First-principles data

crystal & symmetry & theory & result \\
\hline
Zr$_{4}$MgSn & I422 & DFT (PBEsol) & volume of the conventional unit cell (12 atoms) 263.5 Å³ \\
Sr$_{2}$HfPbO$_{6}$ & P4/mmm & vdW-DF-C09 & volume of the conventional unit cell (10 atoms) 145.7 Å³ \\
VRu$_{2}$Zn & P4/mmm & PET-MAD-S 1.6 (machine-learned potential) & volume of the conventional unit cell (4 atoms) 53.27 Å³; volume per atom 13.32 Å³ \\
NbAsI & P3m1 & PBE+D3(BJ) & volume of the conventional unit cell 68.75 Å³; number of atoms in the cell 3 \\
Ag$_{4}$RuO$_{5}$ & P$\bar{1}$ & r2SCAN meta-GGA & volume of the conventional unit cell (Z = 2) 273.4 Å³; volume per atom 13.67 Å³ \\
TiNi6Sn & P4/mmm & r2SCAN meta-GGA & volume of the conventional unit cell (Z = 1) 95.68 Å³; volume per atom 11.96 Å³ \\
claudetite (diarsenic trioxide) & P2$_{1}$/c & r²SCAN+rVV10 & volume of the conventional unit cell 306.4 Å³; number of formula units Z 4 \\
Li5AlO4 & Pmmn & HSE06 hybrid DFT & volume of the conventional unit cell (Z = 2) 183.8 Å³ \\
Ga$_{4}$AlBN$_{6}$ & P3m1 & DFT (PBEsol) & volume of the conventional unit cell 124.0 Å³; number of atoms in the cell 12 \\
hcp osmium & - & r2SCAN meta-GGA & volume of the conventional unit cell (2 atoms) 28.02 Å³ \\
ordered Si$_{0.5}$Sn$_{0.5}$ & P3m1 & HSE06 hybrid DFT & volume of the conventional unit cell (8 atoms) 216.4 Å³ \\
Li$_{2}$LaAlO$_{4}$ & I$\bar{4}$2m & r2SCAN meta-GGA & volume of the conventional unit cell (Z = 2) 179.7 Å³; volume per atom 11.23 Å³ \\
Ti4PtAg & Cmmm & HISS+SOC & volume of the conventional unit cell (12 atoms) 194.8 Å³; volume per atom 16.24 Å³ \\
ordered Hf$_{0.25}$Zr$_{0.75}$RuSb & P$\bar{4}$3m & r²SCAN+SOC & volume of the conventional unit cell 250.8 Å³; number of atoms in the cell 12 \\
Ba$_{3}$P$_{14}$ & P$\bar{3}$m1 & r²SCAN+rVV10 & volume of the conventional unit cell (Z = 1) 458.5 Å³ \\
CuCrSnSe$_{4}$ & Imma & r2SCAN meta-GGA & volume of the conventional unit cell 618.8 Å³; number of formula units Z 4 \\
copper(I) tetracyanoborate (CuBC$_{4}$N$_{4}$) & P$\bar{4}$3m & r2SCAN meta-GGA & volume of the conventional unit cell (10 atoms) 156.2 Å³; volume per atom 15.62 Å³ \\
BaCaYInTe$_{4}$ & P2/m & r2SCAN meta-GGA & volume of the conventional unit cell (Z = 1) 289.7 Å³ \\
Al$_{2}$NP & P$\bar{6}$m2 & PBE+D3 & volume of the conventional unit cell 65.09 Å³; number of formula units Z 1 \\
HfTaTiN$_{3}$ & Imm2 & DFT (PBEsol) & volume of the conventional unit cell 125.2 Å³; number of formula units Z 2; volume per atom 10.43 Å³ \\
CaCo2O4 & Pmmn & r²SCAN+U & volume of the conventional unit cell 299.0 Å³; number of formula units Z 4 \\
tetragonal barium dioxide & - & r²SCAN+rVV10 & volume of the conventional unit cell 97.92 Å³; number of atoms in the cell 6; volume per atom 16.32 Å³ \\
Ta$_{2}$NbVC$_{2}$ & P3m1 & DFT (PBE) & volume of the conventional unit cell 159.9 Å³; number of formula units Z 2 \\
SrMg2Au2In2 & R-3m & HSE06 hybrid DFT & volume of the conventional unit cell (hexagonal axes) 514.8 Å³; number of formula units Z 3 \\